{"formula": "orthorhombic SrPdGe₃", "sg": "Fmm2, #42", "xc": "DFT (r2SCAN)", "volume of the unit cell [Å³]": 413.5, "number of formula units Z": 4, "volume per atom [Å³]": 20.67}
{"formula": "tetragonal Sc₂InAlN₄", "sg": "P4mm, #99", "xc": "DFT (PBEsol)", "volume of the unit cell [Å³]": 87.48, "number of formula units Z": 1}
{"formula": "monoclinic ScVAlAs", "sg": "Pm, #6", "xc": "PET-OMat-S (machine-learned potential)", "volume of the unit cell [Å³]": 135.7, "number of atoms in the cell": 8}
{"formula": "tetragonal ErMn₂Ge₂", "sg": "I4/mmm, #139", "xc": "DFT (r2SCAN)", "remark": "doubtful", "volume of the unit cell (10 atoms) [Å³]": 185.1}